Computed values

r2SCAN meta-GGA run on Hf₃Sb (I4̄, no. 82) finished: second-order elastic constant C11 = 195 GPa, second-order elastic constant C12 = 106 GPa, second-order elastic constant C13 = 71.0 GPa, second-order elastic constant C33 = 213 GPa, second-order elastic constant C44 = 54.4 GPa, second-order elastic constant C66 = 59.3 GPa
r²SCAN+U run on ZnTiV(PO₄)₃ (Cc, no. 9) finished: second-order elastic constant C46 = 3.0 GPa
r2SCAN meta-GGA run on Nb₃Fe (Pm3̄n, no. 223) finished: second-order elastic constant C11 = 331 GPa, second-order elastic constant C12 = 93.2 GPa, second-order elastic constant C44 = 54.1 GPa
r²SCAN+U+rVV10 run on CoMn3O8 (R-3m) finished: second-order elastic constant C11 = 364 GPa, second-order elastic constant C12 = 76.0 GPa, second-order elastic constant C13 = 22.6 GPa, second-order elastic constant C33 = 49.6 GPa, second-order elastic constant C44 = 13.4 GPa, second-order elastic constant C14 = 3.9 GPa
r²SCAN+rVV10 run on C₂H₇GdO₈S (P1̄, no. 2) finished: second-order elastic constant C11 = 123 GPa, second-order elastic constant C12 = 25.5 GPa, second-order elastic constant C13 = 42.7 GPa, second-order elastic constant C22 = 107 GPa, second-order elastic constant C23 = 28.7 GPa, second-order elastic constant C33 = 70.2 GPa
r2SCAN meta-GGA run on Au₂TaAl (P4mm, no. 99) finished: second-order elastic constant C11 = 261 GPa, second-order elastic constant C12 = 114 GPa, second-order elastic constant C13 = 136 GPa, second-order elastic constant C33 = 203 GPa, second-order elastic constant C44 = 59.3 GPa, second-order elastic constant C66 = 37.9 GPa
r2SCAN meta-GGA run on NiRh₄Pt₃ (I4/mmm, no. 139) finished: second-order elastic constant C11 = 379 GPa, second-order elastic constant C12 = 203 GPa, second-order elastic constant C13 = 195 GPa, second-order elastic constant C33 = 350 GPa, second-order elastic constant C44 = 146 GPa, second-order elastic constant C66 = 147 GPa
r²SCAN+rVV10 run on lead(II) sulfide (PbS) (P6₃/mmc, no. 194) finished: second-order elastic constant C11 = 78.8 GPa, second-order elastic constant C12 = 41.3 GPa, second-order elastic constant C13 = 45.9 GPa, second-order elastic constant C33 = 118 GPa, second-order elastic constant C44 = 40.3 GPa
r²SCAN+U run on CaMnF6 (R-3) finished: second-order elastic constant C15 = -12.1 GPa
r2SCAN meta-GGA run on potassium tetraperoxotantalate (K₃Ta(O₂)₄) (I4̄2m, no. 121) finished: second-order elastic constant C11 = 90.1 GPa, second-order elastic constant C12 = 28.6 GPa, second-order elastic constant C13 = 16.9 GPa, second-order elastic constant C33 = 54.0 GPa, second-order elastic constant C44 = 12.7 GPa, second-order elastic constant C66 = 17.3 GPa
r2SCAN meta-GGA run on NiRu₅Al₆ (Immm, no. 71) finished: second-order elastic constant C44 = 133 GPa, second-order elastic constant C55 = 104 GPa, second-order elastic constant C66 = 127 GPa
r²SCAN+U run on TiVO₄ (Pmn2₁, no. 31) finished: second-order elastic constant C44 = 70.7 GPa, second-order elastic constant C55 = 36.3 GPa, second-order elastic constant C66 = 62.5 GPa
r²SCAN+U run on CaFe₂(P₂O₇)₂ (P1̄, no. 2) finished: second-order elastic constant C45 = 14.8 GPa, second-order elastic constant C46 = 1.7 GPa, second-order elastic constant C56 = 9.9 GPa
r2SCAN meta-GGA run on Ca₃Pd₂Ag (Cmmm, no. 65) finished: second-order elastic constant C44 = 25.3 GPa, second-order elastic constant C55 = 25.2 GPa, second-order elastic constant C66 = 21.5 GPa
r²SCAN+rVV10 run on MnFeSe₂ (P4̄m2, no. 115) finished: second-order elastic constant C11 = 59.4 GPa, second-order elastic constant C12 = 19.4 GPa, second-order elastic constant C13 = 14.2 GPa, second-order elastic constant C33 = 25.4 GPa, second-order elastic constant C44 = 13.2 GPa, second-order elastic constant C66 = 33.3 GPa
r²SCAN+rVV10 run on CdZn₂PBr₃ (Pm, no. 6) finished: second-order elastic constant C11 = 46.7 GPa, second-order elastic constant C12 = 12.9 GPa, second-order elastic constant C13 = 12.0 GPa, second-order elastic constant C22 = 66.2 GPa, second-order elastic constant C23 = 26.4 GPa, second-order elastic constant C33 = 53.3 GPa
r2SCAN meta-GGA run on Ca₅Mg₂Zn (Pbam, no. 55) finished: second-order elastic constant C44 = 18.2 GPa, second-order elastic constant C55 = 19.0 GPa, second-order elastic constant C66 = 6.1 GPa
r2SCAN meta-GGA run on FeNi₅P (P4/mmm, no. 123) finished: second-order elastic constant C11 = 301 GPa, second-order elastic constant C12 = 162 GPa, second-order elastic constant C13 = 158 GPa, second-order elastic constant C33 = 312 GPa, second-order elastic constant C44 = 115 GPa, second-order elastic constant C66 = 125 GPa
r²SCAN+rVV10 run on C₁₅H₁₆O₂S (P1̄, no. 2) finished: second-order elastic constant C44 = 7.3 GPa, second-order elastic constant C55 = 1.5 GPa, second-order elastic constant C66 = 3.1 GPa, second-order elastic constant C14 = -1.2 GPa, second-order elastic constant C15 = -1.1 GPa, second-order elastic constant C16 = 1.0 GPa
r2SCAN meta-GGA run on Mg3TiZn8 (P3m1) finished: second-order elastic constant C11 = 153 GPa, second-order elastic constant C12 = 54.3 GPa, second-order elastic constant C13 = 42.8 GPa, second-order elastic constant C33 = 161 GPa, second-order elastic constant C44 = 48.7 GPa, second-order elastic constant C14 = -3.9 GPa
r2SCAN meta-GGA run on LaNiGa (P2₁/c, no. 14) finished: second-order elastic constant C44 = 33.8 GPa, second-order elastic constant C55 = 18.2 GPa, second-order elastic constant C66 = 29.3 GPa, second-order elastic constant C15 = -8.0 GPa, second-order elastic constant C25 = 3.5 GPa, second-order elastic constant C35 = 12.9 GPa
r2SCAN meta-GGA run on Hf2Mn5B4 (Fmmm) finished: second-order elastic constant C11 = 376 GPa, second-order elastic constant C12 = 113 GPa, second-order elastic constant C13 = 40.8 GPa, second-order elastic constant C22 = 300 GPa, second-order elastic constant C23 = 151 GPa, second-order elastic constant C33 = 301 GPa
r²SCAN+rVV10 run on 1T-manganese diselenide finished: second-order elastic constant C11 = 109 GPa, second-order elastic constant C12 = 27.8 GPa, second-order elastic constant C13 = 24.2 GPa, second-order elastic constant C33 = 35.7 GPa, second-order elastic constant C44 = 12.6 GPa, second-order elastic constant C14 = -6.2 GPa
r2SCAN meta-GGA run on Ni₃Ga₄ (Ia3̄d, no. 230) finished: second-order elastic constant C11 = 236 GPa, second-order elastic constant C12 = 115 GPa, second-order elastic constant C44 = 78.9 GPa